DFT results

Compound, Space group, Functional, Result
niobium dioxide chloride, Pnma, r²SCAN+rVV10 shifted to the HSE06 gap, "absorption threshold for vertical transitions at α = 1 μm⁻¹ 3.56 eV; calculated excess of the optical onset over the energy gap 0.11 eV; absorption threshold for vertical transitions at α = 10 μm⁻¹ 3.89 eV; linear absorption coefficient (direct transitions, 589 nm) 0.00 per μm; ideal PCE at 0.5 μm absorber thickness (direct transitions only) 0.9 %"
calcium tin bromide (CaSn5Br12), C2/m, r²SCAN+rVV10, electric field gradient Vzz at Ca 0.61 ×10²¹ V/m²; EFG asymmetry parameter η at the Ca site 0.01; Ca quadrupolar coupling constant CQ (absolute value) 0.599 MHz; maximum calcium nuclear quadrupole resonance (NQR) frequency 0.128 MHz
yttrium cobalt iridium phosphide (Y2CoIr4P3), P-4m2, r²SCAN + SOC, m_orb(Co) for M ∥ c 0.079 Bohr magnetons; orbital moment μL of Co for spins parallel to the a axis 0.122 Bohr magnetons
silver cadmium aluminum selenide (AgCd2AlSe4), Pmn21, HSE06 hybrid DFT, calculated electronic band gap 1.90 eV